Within r2SCAN, K3Bi2As3O12 in C2/c is found to have a mean Bader charge (K) of 0.87 e, a mean Bader charge (Bi) of 2.08 e, a mean Bader charge (As) of 2.80 e and a mean Bader charge (O) of -1.26 e.
Within HSE06, a 2D sheet of AlCrSe3 in P21/m (2 layers) is found to have a hole mass (harmonic mean over directions) of 0.452 m_e and a largest spin moment on one atom of 3.143 μB.
ZnSiAsP in I212121 (at 300 K) was studied in r2SCAN, where its lattice thermal conductivity equals 20 W/(m K), its isotopically pure lattice thermal conductivity equals 21 W/(m K), its lattice thermal conductivity in 100 nm grains equals 6.2 W/(m K), its lattice thermal diffusivity equals 11 mm²/s, its isochoric heat capacity equals 1.79 MJ/(m³ K) and its heat capacity weighted anharmonic linewidth percent of frequency equals 0.71.
C14H14O3 in P21 was studied in r2SCAN+rVV10, where its electron mass (along b) equals 3.3 m_e and its electron mass (at 24° from a) equals 42 m_e.